compound & space group & theory & result \\
\hline
Li2LaZn2Si2 & R-3m & r2SCAN & cell volume (hexagonal axes) 377.6 Å³; number of formula units Z 3; volume per atom 17.98 Å³ \\
Sc2S3 (scandium(III) sulfide) & R-3m, #166 & LDA & cell volume (hexagonal axes) 312.8 Å³; number of atoms in the cell 15; volume per atom 20.85 Å³ \\
Ag4SO5 & I4/m & r2SCAN & cell volume (Z = 2) 236.0 Å³; volume per atom 11.80 Å³ \\
AlB2-type vanadium diboride & P6/mmm, #191 & PBEsol & cell volume 22.99 Å³; number of formula units Z 1 \\
Al2ScLaO6 & R32, #155 & MACE-MPA-0 (machine-learned potential) & cell volume (hexagonal axes, Z = 3) 315.5 Å³ \\
WO3 & Pm-3m & PBE & cell volume (Z = 1) 56.37 Å³ \\
VCrRbO3F3 & P21/m, #11 & r2SCAN+U & cell volume 500.0 Å³; number of formula units Z 4 \\
AgCuAl6 & Fm-3m & PBEsol & cell volume 499.6 Å³; number of formula units Z 4; volume per atom 15.61 Å³ \\
SbCl5·H2O & P1 & r2SCAN+D4 & cell volume 215.1 Å³; number of atoms in the cell 9; volume per atom 23.90 Å³ \\
cubic TaBiBa2O6 & - & MACE-MPA-0 (machine-learned potential) & cell volume 659.4 Å³; number of formula units Z 4 \\
V8TiZr3N4 & I4mm, #107 & PBEsol & cell volume 398.8 Å³; number of formula units Z 2 \\
TlLaO2 & R-3m & r2SCAN+rVV10 & cell volume (hexagonal axes) 227.5 Å³; number of atoms in the cell 12 \\
Sc2SiO5 (scandium oxyorthosilicate) & Pnma, #62 & MACE-MPA-0 (machine-learned potential) & cell volume (32 atoms) 419.5 Å³ \\
CdCu2SiTe4 & Aem2, #39 & HSE06 & cell volume 916.2 Å³; number of atoms in the cell 32 \\
GaCd7Mg23CuO32 & Cm, #8 & r2SCANh & cell volume 1619 Å³; number of atoms in the cell 128; volume per atom 12.65 Å³ \\
GeSiO4 & C2221 & PBEsol & cell volume (24 atoms) 349.2 Å³ \\
GaNiSi2O6 & R3, #146 & PET-OMat-S (machine-learned potential) & cell volume (hexagonal axes) 278.0 Å³; number of formula units Z 3 \\
SnTiSr2O6 & Fm-3m, #225 & PBEsol & cell volume (Z = 4) 503.5 Å³ \\
SnZnSrSe4 & Fdd2, #43 & r2SCAN+rVV10 & cell volume (Z = 32) 6238 Å³ \\
V5Te4 & C2/m, #12 & r2SCAN+rVV10 & cell volume 389.2 Å³; number of formula units Z 2; volume per atom 21.62 Å³ \\
LiClF2 & P63/mmc, #194 & PBEsol & cell volume (8 atoms) 106.7 Å³; volume per atom 13.33 Å³ \\
Sc7LiB8O4 & P-3m1, #164 & r2SCAN & cell volume 205.2 Å³; number of atoms in the cell 20 \\
InPt2Mg & I4/mmm, #139 & r2SCAN & cell volume 131.9 Å³; number of formula units Z 2 \\
PdAg2S & Cmcm & r2SCAN & cell volume (Z = 4) 277.9 Å³ \\
BiAsTe3 & P21/m, #11 & PET-OMAD-S (machine-learned potential) & cell volume (10 atoms) 316.6 Å³; volume per atom 31.66 Å³ \\
Cd2SbO6P & Cmc21, #36 & r2SCAN & cell volume (Z = 4) 546.0 Å³; volume per atom 13.65 Å³ \\
K2PdP2 & I41/amd & r2SCAN+rVV10 & cell volume 1041 Å³; number of formula units Z 8; volume per atom 26.02 Å³ \\
Sc9Sb3N8 & P3m1, #156 & r2SCAN & cell volume 1265 Å³; number of atoms in the cell 80 \\
Pt2Ni3Ti4 & C2/m, #12 & r2SCAN & cell volume (18 atoms) 249.7 Å³ \\
CoCu2F8 & P-1, #2 & r2SCAN+U+rVV10 & cell volume (11 atoms) 128.6 Å³; volume per atom 11.69 Å³ \\
Ag2HgSnSe2Te2 & Fmm2 & PET-OMat-S (machine-learned potential) & cell volume (Z = 4) 1025 Å³ \\
NiCoHfSi2 & P42/mmc, #131 & MACE-MPA-0 (machine-learned potential) & cell volume 135.7 Å³; number of atoms in the cell 10; volume per atom 13.57 Å³ \\